Simulation summary

Calculations on trirutile CoTa$_2$O$_6$ with revPBE+D3 (remark: D3 may have made this false) yield an electronic permittivity of 6.55.